Simulation summary

Compound & Space group & Method & Result \\
\hline
Sc$_{2}$Mn$_{3}$Ni & C2/m & DFT-r2SCAN & abs(C$_{Q}$) for Ni 7.38 MHz; highest NQR transition frequency for Ni 4.09 MHz \\
CaMg14TiO16 & P4/mmm & r2SCAN+U & abs(C$_{Q}$) for Ti 33.5 MHz; highest NQR transition frequency for Ti 7.08 MHz \\
TaS$_{2}$ (tantalum disulphide) & P6$_{3}$/mmc & r2SCAN+rVV10 & abs(C$_{Q}$) for S 5.98 MHz; highest NQR transition frequency for S 2.99 MHz \\
NiVSe$_{2}$ & P2$_{1}$/c & r2SCAN+rVV10 & abs(C$_{Q}$) for V 4.15 MHz; highest NQR transition frequency for V 0.816 MHz \\
Na$_{2}$CaRuCl$_{8}$ & P2/m & r2SCAN+rVV10 & abs(C$_{Q}$) for Ca 4.48 MHz; highest NQR transition frequency for Ca 0.900 MHz; V$_{zz}$ at the Ru nucleus 18.2 ×10²¹ V/m²; asymmetry parameter η of the Ru EFG tensor 0.06; abs(C$_{Q}$) for Ru 202 MHz; highest NQR transition frequency for Ru 60.6 MHz \\
Be$_{3}$Mn$_{4}$Ge$_{3}$O$_{12}$S & P$\bar{4}$3n & r2SCAN+U & abs(C$_{Q}$) for Mn 12.5 MHz; highest NQR transition frequency for Mn 3.74 MHz; V$_{zz}$ at the Ge nucleus 0.52 ×10²¹ V/m²; asymmetry parameter η of the Ge EFG tensor 0.00; abs(C$_{Q}$) for Ge 2.45 MHz; highest NQR transition frequency for Ge 0.408 MHz \\
HfZrO & P2$_{1}$/c & DFT-r2SCAN & abs(C$_{Q}$) for Zr 14.3 MHz; highest NQR transition frequency for Zr 4.00 MHz; V$_{zz}$ at the O nucleus 1.08 ×10²¹ V/m²; asymmetry parameter η of the O EFG tensor 0.83; abs(C$_{Q}$) for O 0.667 MHz; highest NQR transition frequency for O 0.181 MHz \\
Ti2Ni3Zn & P4/mmm & DFT-r2SCAN & abs(C$_{Q}$) for Zn 6.24 MHz; highest NQR transition frequency for Zn 1.87 MHz \\
ScZrZn2 & P4/mmm & DFT-r2SCAN & abs(C$_{Q}$) for Zr 6.78 MHz; highest NQR transition frequency for Zr 2.03 MHz; V$_{zz}$ at the Zn nucleus -0.51 ×10²¹ V/m²; asymmetry parameter η of the Zn EFG tensor 0.00; abs(C$_{Q}$) for Zn 1.51 MHz; highest NQR transition frequency for Zn 0.452 MHz \\
Rb$_{2}$BaNpO$_{5}$ & Immm & r2SCAN+U & abs(C$_{Q}$) for Ba 91.1 MHz; highest NQR transition frequency for Ba 46.3 MHz \\
Ba$_{3}$PdGa$_{2}$ & C2/c & DFT-r2SCAN & abs(C$_{Q}$) for Ga 30.6 MHz; highest NQR transition frequency for Ga 15.5 MHz \\
ThIn₂Br₆ & C2/c, monoclinic & r2SCAN+rVV10 & abs(C$_{Q}$) for Th 1454 MHz; highest NQR transition frequency for Th 398 MHz \\
Pd$_{2}$Sn$_{4}$Sb & R$\bar{3}$m & DFT-r2SCAN & abs(C$_{Q}$) for Sb 172 MHz; highest NQR transition frequency for Sb 51.7 MHz \\
In2CrF4 & P2/m & r2SCAN+U+rVV10 & abs(C$_{Q}$) for Cr 38.6 MHz; highest NQR transition frequency for Cr 19.8 MHz \\
MgI$_{2}$·H$_{2}$O & Pnma & r2SCAN+rVV10 & abs(C$_{Q}$) for O 9.96 MHz; highest NQR transition frequency for O 2.80 MHz \\
Co$_{2}$O$_{3}$ (dicobalt trioxide) & R$\bar{3}$c & r2SCAN+U & abs(C$_{Q}$) for O 3.60 MHz; highest NQR transition frequency for O 1.07 MHz \\